HgCo(SeCN)4 (I-4) / r2SCAN / hole effective mass in the ab plane: 5.5 m_0 / m$_h$* along c: 3.4 m_0
Na$_3$CoO$_2$ (P4$_2$/mnm) / r2SCAN / minimum Co–O interatomic distance: 1.75 angstrom / minimum Na–O interatomic distance: 2.29 angstrom
A15 Nb$_3$Ge / r2SCAN0 / formation enthalpy: -0.4 eV atom⁻¹
α-Na$_2$CuP$_2$O$_7$ / r2SCAN+U / average spin moment per Cu atom including induced moments: 1 μB
C$_8$H$_{14}$ClGaN$_6$S$_2$ (P-1), $\mathrm{V_{Ga}}$ / r2SCAN+rVV10 with HSE06 band edges / E(0/−) - E$_{VBM}$: 0.80 eV / E$_{CBM}$ - E(0/−): 1.47 eV
RhBiSb (P21/c) / r2SCAN / 5s orbital population per Sb atom (occupied states): 1.7 / antimony 5s band centre (filled states only, Fermi level at zero): -9.55 eV / 5p orbital population per Sb atom (occupied states): 3.2 / antimony 5p band centre (filled states only, Fermi level at zero): -3.31 eV
SrBi2O6 (P-31m), (10-11) surface / r2SCAN / surface energy per unit area: 0.8 J/m²
Sc$_4$ZnS$_2$ (Cmcm), gap: HSE06 / an index that was given by hand (remark: with an index that was given by hand) / mask ΔBF between two pitches: 13.4 nm / thickness needed to block 193 nm light to OD 3: 73 nm / image contrast of the mask's dense lines: 94.7 % / 193 nm refractive index (RI) of the film: 1.02 / film extinction coefficient at 193 nm: 1.54
Mg$_3$ZnS$_4$ (P-43m) / strained cells' stresses (r2SCAN) / longitudinal elastic stiffness given to AMSET: 97 GPa
Rh3Bi2As (Cmc21) / r2SCAN / absolute value of eQV_zz/h at the arsenic nucleus: 40.6 MHz / highest nuclear quadrupole resonance frequency of arsenic: 22.7 MHz
hexagonal La2O3 (P-3m1), C on O's site / PBE0 (remark: the host may rearrange around C_O(+4); the host may rearrange around C_O(+2)) / E(4+/2+) - E$_{VBM}$: 3.27 eV
SrTiC (P4/nmm) / r2SCAN (remark: the magnetic order is undecided) / magnetic moment per atom: 0.0 μ_B/atom